Calculated properties

r²SCAN run on Bi2O2(SO4) (#15) finished: heat capacity Cv at 50 K = 46.8 J/(mol K), heat capacity Cv at 100 K = 89.1 J/(mol K), heat capacity Cv at 200 K = 137.7 J/(mol K), heat capacity Cv at 298 K = 164.7 J/(mol K), heat capacity Cv at 600 K = 201.6 J/(mol K), heat capacity Cv at 1000 K = 215.1 J/(mol K)
r²SCAN+U run on FeIn2PuO8 (#65) finished: entropy of lattice vibrations at 50 K = 18 J/(mol K), entropy of lattice vibrations at 100 K = 66 J/(mol K), entropy of lattice vibrations at 200 K = 169 J/(mol K), entropy of lattice vibrations at 298 K = 256 J/(mol K), entropy of lattice vibrations at 600 K = 439 J/(mol K), entropy of lattice vibrations at 1000 K = 586 J/(mol K)
harmonic phonons in HSE06 (with PBEsol+U's Born charges) run on AlW3O8 (#2) finished: HSE06 vibrational entropy S_vib at 298 K = 192 J/(mol K), CV (298 K, harmonic, HSE06) = 214 J/(mol K), upper-to-lower edge frequency ratio of the lowest phonon band gap (HSE06, 1 if no gap) = 1.06, ω_max(Γ) (HSE06, no LO-TO splitting) = 851 cm⁻¹, largest imaginary phonon frequency (HSE06, given as negative, 0 if none) = 0 cm⁻¹, lowest HSE06 optical phonon frequency at Γ (negative if imaginary) = 92 cm⁻¹
r²SCAN run on La4RuCu3 (P4/mmm) finished: E above hull = 113 meV/atom, energy of cohesion = 4.34 eV atom⁻¹, N(EF) = 0.76 per eV per atom, γ_band = 14.32 mJ/(mol K²), mass per unit volume = 7.38 g/cm³
PBEsol+DMFT run on FeAl (Imma) finished: electronic specific-heat coefficient γ = 24.12 mJ/(mol K²)
r²SCAN run on YAl3 (R-3m) finished: coefficient of linear expansion at 300 K averaged over the three principal axes = 13.27 ppm/K, average Grüneisen parameter at 300 K = 1.651, constant-pressure heat capacity at 300 K = 93.48 J/(mol K), entropy at 298.15 K = 106.28 J/(mol K)
PBEsol+DMFT run on corundum-type V2O3 (R-3c), -3.6% biaxial strain in the (10-10) plane, other dimensions held finished: electronic specific-heat coefficient γ = 50.80 mJ/(mol K²)
PBEsol+DMFT run on VMn2Zn (P4/mmm), (110) surface, 4.1 Å film finished: electronic specific-heat coefficient γ = 64.96 mJ/(mol K²)
r²SCAN run on La2RuCuZn (P21/m) finished: E above hull = 93 meV/atom, energy of cohesion = 4.15 eV atom⁻¹, N(EF) = 0.66 per eV per atom, γ_band = 7.85 mJ/(mol K²), mass per unit volume = 7.43 g/cm³
PBEsol+DMFT run on La4CoBiSb (#38), -1.5% axial strain in the [100] direction finished: electronic specific-heat coefficient γ = 13.272 mJ/(mol K²)
PBEsol run on NaInO2 (#166) finished: entropy at 298.15 K = 88.12 J/(mol K)
a learned potential, quasi-harmonic to first order, at constant pressure, without any electrons' part, on a structure that the potential relaxed and DFT didn't run on Ti8C3N4 (#12) finished: constant-pressure heat capacity at 300 K from a machine-learning potential = 267 J/(mol K)
r²SCAN run on α-LaSc3(BO3)4 finished: entropy of lattice vibrations at 50 K = 18 J/(mol K), entropy of lattice vibrations at 100 K = 70 J/(mol K), entropy of lattice vibrations at 200 K = 196 J/(mol K), entropy of lattice vibrations at 298 K = 310 J/(mol K), entropy of lattice vibrations at 600 K = 570 J/(mol K), entropy of lattice vibrations at 1000 K = 800 J/(mol K)
r²SCAN run on MgRh2P2 (I4/mmm) finished: E above hull = 76 meV/atom, energy of cohesion = 4.63 eV atom⁻¹, N(EF) = 0.24 per eV per atom, γ_band = 2.85 mJ/(mol K²), mass per unit volume = 6.56 g/cm³
PBEsol+DMFT run on RuIr4Co3 (#123) finished: electronic specific-heat coefficient γ = 56.064 mJ/(mol K²)
r²SCAN run on a-Co-B (12 at.% B, balance Co) (remark: a learned potential made the glass) finished: S_vib(300 K) = 3.27 k_B per atom, zero-point energy (ZPE) = 43.7 meV/atom
r²SCAN+rVV10 run on PdPtTe (#12) finished: E above hull = 111 meV/atom, energy of cohesion = 4.54 eV atom⁻¹, N(EF) = 0.44 per eV per atom, γ_band = 3.09 mJ/(mol K²), mass per unit volume = 11.16 g/cm³, E_form (SOC) = -0.159 eV atom⁻¹
r²SCAN run on LaTi2Al20 (#227) finished: E above hull = 0.0 meV/atom, energy of cohesion = 3.95 eV atom⁻¹, N(EF) = 0.31 per eV per atom, γ_band = 17.0 mJ/(mol K²), mass per unit volume = 3.27 g/cm³
r²SCAN run on MgRhF6 (#149) finished: entropy of lattice vibrations at 50 K = 10.4 J/(mol K), entropy of lattice vibrations at 100 K = 40.8 J/(mol K), entropy of lattice vibrations at 200 K = 111.2 J/(mol K), entropy of lattice vibrations at 298 K = 171.2 J/(mol K), entropy of lattice vibrations at 600 K = 295.2 J/(mol K), entropy of lattice vibrations at 1000 K = 393.6 J/(mol K)
r²SCAN run on RbPd2O3 (R-3m) finished: heat capacity Cv at 50 K = 29.4 J/(mol K), heat capacity Cv at 100 K = 57.0 J/(mol K), heat capacity Cv at 200 K = 97.2 J/(mol K), heat capacity Cv at 298 K = 119.4 J/(mol K), heat capacity Cv at 600 K = 140.4 J/(mol K), heat capacity Cv at 1000 K = 146.4 J/(mol K)
r²SCAN run on FePt4 (#166) finished: E above hull = 112 meV/atom, energy of cohesion = 5.62 eV atom⁻¹, N(EF) = 0.94 per eV per atom, γ_band = 11.05 mJ/(mol K²), mass per unit volume = 18.76 g/cm³, E_form (SOC) = -0.129 eV atom⁻¹
r²SCAN run on Ti6MoAl (#166) finished: E above hull = 44 meV/atom, energy of cohesion = 4.80 eV atom⁻¹, N(EF) = 0.92 per eV per atom, γ_band = 17.36 mJ/(mol K²), mass per unit volume = 5.04 g/cm³
PBEsol+DMFT run on LaRhPF (#129) finished: electronic specific-heat coefficient γ = 4.256 mJ/(mol K²)
r²SCAN run on SrMg3Rh (P21/m) finished: E above hull = 84 meV/atom, energy of cohesion = 2.68 eV atom⁻¹, N(EF) = 0.52 per eV per atom, γ_band = 6.10 mJ/(mol K²), mass per unit volume = 3.58 g/cm³